Crystal, Symmetry, Theory, Result
CdHgAsBr, #51, r2SCAN+rVV10, total magnetic moment per formula unit 0.00 μB
MgBi2O6, #62, r²SCAN, net moment per formula unit 0.00 μB